Calculated properties

NaBa7O16 (I4mm) / DFT-PBEsol (remark: the magnetic order is undecided) / total magnetic moment 0.94 μB/formula unit
InCuGd (P-62m) / DFT-r2SCAN / total magnetic moment 7.7 μB/formula unit
BaSrCoMnO5 (Pmmm) / DFT-PBE (remark: another spin order may be lower) / total magnetic moment 5.84 μB/formula unit
Na2GaAlTe4 (I-42m) / r2SCAN+rVV10 / total magnetic moment 0.00 μB/formula unit
W4Bi2BaO16 (C2/c) / r2SCAN+rVV10 / total magnetic moment 0.00 μB/formula unit
W2VTiC4 (P-3m1) / DFT-r2SCAN (remark: the magnetic order is undecided) / total magnetic moment 0.87 μB/formula unit
FeNi3 (Pmmn) / AM05 / total magnetic moment 4.47 μB/formula unit
GeSb4S4 (P-3m1) / optB86b-vdW / total magnetic moment 0.00 μB/formula unit